First-principles data

| Compound | Space group | Functional | Bulk resistivity times mean free path along the axis where the product is largest [×10⁻¹⁶ Ω m²] |
|---|---|---|---|
| ZnSc₆Se₅ | No. 12 | DFT (r2SCAN) | 24.8 |